Simulation summary

According to r2SCAN meta-GGA, the GaCaLiN2 (100) surface (No. 14) (terminated by LiGa over N) has a surface formation energy of 1.2 J m-2.